DFT results

Compound	Space group	System	Functional	Remark	Result	observed
CaZnC2O6	R-3	-	GGA-PBEsol	without LO-TO splitting	ω_max(Γ) 1412 cm-1	-
rock-salt TiN	-	uniaxial [001] strain of +3.6%	GGA-PBEsol	-	calculated density 5.398 g cm⁻³; ⟨d_NN⟩ 2.091 angstrom; shortest bond length from Ti to its first coordination sphere 2.091 angstrom; longest Ti–X distance (X = first-shell neighbor) 2.178 angstrom; mean transverse normal strain -0.544 %	unstrained TiN (face-centred cubic, Fm-3m): density = 5.4 g/cm³ (298 K)
NbOCl3·H2O	P1	-	HSE06	-	calculated VBM–CBM gap 4.12 eV	-
SrCo2Ge2	I4/mmm	-	r²SCAN	-	shear modulus 59 GPa	-
B2 YAu	-	-	GGA-PBEsol	without LO-TO splitting	ω_max(Γ) 105 cm-1	-
K2NiF4-type Sr2CoO4	-	-	r²SCAN+U	the magnetic order is undecided	magnetic moment 0.00 μB per atom	-
Cs3OCl	R-3	-	HSE06, on r²SCAN's cells	-	HSE06 gap pressure coefficient ∂E_g/∂p 350.0 meV per GPa	-
hcp Cd	P63/mmc	at p = 2 GPa	LDA	-	lowest optical-branch frequency at the BZ center (negative for an imaginary mode) 48.19 cm-1	-
Ti2NbCN2	I4/mmm	-	vdW-DF-C09	-	average DOS within approximately ±0.2 eV of the Fermi level 0.341 states/eV per atom	-
RbBr2Cl	Pmc21	-	an independent-particle absorption spectrum (r²SCAN+rVV10, shifted to HSE06's gap)	-	optical birefringence at 589 nm 1.023; real refractive index (589 nm) 2.27; calculated energy of the absorption threshold above the fundamental gap 0.22 eV	-
Li5Al6H2F2	R-3m	-	r²SCAN+rVV10	-	magnetic moment 0.00 μB per atom	-
MgZnSe2	P3m1	-	SevenNet-l3i5 (machine-learned potential)	without LO-TO splitting	ω_max(Γ) 276 cm-1	-
TaS2	R-3m	freestanding sheet, 2L	optB88-vdW	doubtful: it includes the strain energy of another functional's geometry	cleaving energy 0.39 J/m2	-
Li3BN2	C2/m	-	r²SCAN+rVV10	-	total (electronic + ionic) dielectric constant 26.5	-
Y3InSb4O16	P2/c	-	HSE06	-	calculated SOC-corrected band gap 3.77 eV; calculated density 6.21 g cm⁻³; decomposition energy (negative if stable) 20 meV per atom	-
Ti2Te2P	-	freestanding sheet, 2L, θ = 180°, Te atop P	rev-vdW-DF2	-	average DOS within approximately ±0.2 eV of the Fermi level 0.479 states/eV per atom	-